{"compound": "BaZn2V2O8", "space_group": "P-3", "system": "(10-10) surface, ending in half a plane of Ba over O", "method": "r2SCAN", "calculated band gap at the surface [eV]": 3.46}
{"compound": "CsTlZnF4", "space_group": "P21/m, no. 11", "method": "r2SCAN", "average QTAIM atomic volume of Cs [Å3]": 34.5, "average QTAIM atomic volume of Tl [Å3]": 27.8, "average QTAIM atomic volume of Zn [Å3]": 11.0, "average QTAIM atomic volume of F [Å3]": 16.7}
{"compound": "Ca4PbTe5", "space_group": "I4/mmm, no. 139", "method": "r2SCAN", "minimum optical phonon frequency ω_min at the Γ point (imaginary modes negative) [cm^-1]": 29.16, "average electronic part of the relative permittivity": 8.347, "long-wavelength index of refraction (isotropic average)": 2.889}
{"compound": "La5Sb3", "space_group": "P63/mcm, no. 193", "system": "(0001) slab, 2 La termination above La3Sb3", "method": "r²SCAN+rVV10", "vacuum work function [eV]": 2.62}
{"compound": "stannite-type CZGeS", "method": "HSE06 with spin–orbit coupling", "intrinsic electrical conductivity in the a direction divided by the relaxation time at 900 K [×10¹⁸ per Ω m s]": 0.00024, "intrinsic c-axis conductivity per unit relaxation time (σ_c/τ) at T = 900 K [×10¹⁸ per Ω m s]": 0.00021}
{"compound": "NiRuRhIr", "space_group": "R3m, no. 160", "method": "r²SCAN with spin–orbit coupling", "local orbital moment on Ni for spin quantisation along the c axis [Bohr magnetons]": 0.054, "orbital moment per Ru atom (M ∥ a) [Bohr magnetons]": -0.002}
{"compound": "Sc7Au3N2", "space_group": "Cmmm, no. 65", "method": "r2SCAN", "absorptive part of the interband relative permittivity at 3 eV": 7.5, "absorptive part of the interband relative permittivity at 5 eV": 8.9}
{"compound": "SrAg2PuCl8", "space_group": "P-1", "method": "r²SCAN+rVV10", "hole effective mass along c [m0]": 1.5, "m* of holes at 7° from the normal to (100) [m0]": 13}
{"compound": "Sc0.8Ga0.2O1.5 deposited on InAlAs2", "method": "r²SCAN with hybrid band edges", "remark": "a learned potential made the glass; this method failed its lab check", "conduction band offset (insulator relative to the semiconductor) [eV]": 1.588, "valence band offset (hole barrier) [eV]": 2.828}
{"compound": "InB2N2P", "space_group": "I-4m2, no. 119", "method": "PET-OMAD-S (machine-learned potential)", "mean atomic volume [Å³ per atom]": 10.6}
{"compound": "barium zinc oxide", "space_group": "Pnma, no. 62", "system": "at 300 K", "method": "r2SCAN", "phonon thermal conductivity in the a direction inside one 100 nm grain [W/mK]": 2.3, "intragrain lattice thermal conductivity along b for a grain size of 100 nm [W/mK]": 4.0, "κ_L along c in a single 100 nm grain [W/mK]": 2.2}
{"compound": "Nb2RhIr3", "space_group": "Cmmm", "method": "r2SCAN", "principal EFG component V_zz at the Nb site [×10²¹ V/m²]": 1.64, "magnitude of e²qQ/h at the Nb site [MHz]": 12.7, "highest zero-field quadrupole resonance frequency of the Nb nuclei [MHz]": 2.11, "principal EFG component V_zz at the Rh site [×10²¹ V/m²]": 1.27}
{"compound": "Y2MgZn4Al3", "space_group": "P-4m2", "method": "r2SCAN", "average QTAIM atomic volume of Y [Å3]": 17.3, "average QTAIM atomic volume of Mg [Å3]": 6.5, "average QTAIM atomic volume of Zn [Å3]": 25.4, "average QTAIM atomic volume of Al [Å3]": 15.5}
{"compound": "AgPd2Se3", "space_group": "P-3m1", "method": "r2SCAN", "average QTAIM atomic volume of Ag [Å3]": 20.2, "average QTAIM atomic volume of Pd [Å3]": 16.9, "average QTAIM atomic volume of Se [Å3]": 23.1}
{"compound": "BaMg2H6", "space_group": "P4/mmm, no. 123", "method": "r²SCAN shifted to the HSE06 gap", "real part of the refractive index at 589 nm with the electric field perpendicular to c": 1.92, "n_c(589 nm)": 1.88}
{"compound": "Si38.6Mg3.8O10.4N47.2 glass", "method": "r²SCAN+rVV10", "remark": "a learned potential made the glass", "dens. [g/cm^3]": 2.95}
{"compound": "EuAgTeF", "space_group": "P4/nmm, no. 129", "system": "+3% uniaxial strain along [110]", "method": "PBEsol", "calculated band-gap energy [eV]": 0.00}
{"compound": "Ba2RuOsO6", "space_group": "R-3m, no. 166", "method": "r2SCAN", "minimum osmium–oxygen bond distance d_min [Å]": 1.95, "minimum ruthenium–oxygen bond distance d_min [Å]": 2.05, "minimum barium–oxygen bond distance d_min [Å]": 2.85}
{"compound": "CdSb-type zinc monoarsenide", "system": "C(As) defect", "method": "HSE06", "acceptor level (0/−1) above E_v [eV]": 0.00, "acceptor level (0/−1) below E_c [eV]": 0.90}
{"compound": "Pd8Cu2Ge", "space_group": "C2/m, no. 12", "method": "r2SCAN", "average QTAIM atomic volume of Pd [Å3]": 15.3, "average QTAIM atomic volume of Cu [Å3]": 11.3, "average QTAIM atomic volume of Ge [Å3]": 12.8}
{"compound": "Ag2CdGeSe3Te", "space_group": "Cm", "system": "-1% uniaxial strain along [100]", "method": "HSE06", "maximum distance from Ag to its first-shell neighbors [Å]": 2.774, "mean transverse normal strain [%]": 0.348}
{"compound": "Zn5Se2Te3", "space_group": "I-4m2", "method": "PBEsol+D3(BJ)", "directionally averaged hole effective mass (harmonic mean) [m0]": 0.206}
{"compound": "TaCrW2C3", "space_group": "R3m, no. 160", "system": "at 9 GPa", "method": "MGGAC", "DOS within ~0.2 eV of E_F [states/eV per atom]": 0.497}
{"compound": "orthorhombic perovskite sodium trifluoromanganate", "method": "r²SCAN+U", "Pugh ratio (K/G)": 2.33, "longitudinal wave velocity [km s⁻¹]": 5.44, "transverse speed of sound [km s⁻¹]": 2.84, "mean sound velocity v_m [km s⁻¹]": 3.18, "Debye characteristic temperature [K]": 407, "minimum lattice thermal conductivity [W/mK]": 1.1}